DFT results

Mg2SiGeO6 [C2/m] | r2SCAN meta-GGA | formation enthalpy -2.6 eV/atom
Ta3Mo [Pmma] | r2SCAN meta-GGA | formation enthalpy -0.1 eV/atom
Y2CuAl [Fm-3m] | r2SCAN meta-GGA | formation enthalpy -0.3 eV/atom
RbGdP4O12 [P21/c] | r2SCAN meta-GGA | formation enthalpy -2.7 eV/atom